Simulation summary

Li3La7(BO3)8 (space group P1) | r²SCAN | total magnetic moment 0.00 μB per formula unit